DFT results

RhCo2 (No. 164) was studied in r²SCAN, where its magnetic moment equals 4.08 μB/formula unit. Within r²SCAN, HfMn2Be3 (No. 191) is found to have a magnetic moment of 0.00 μB/formula unit.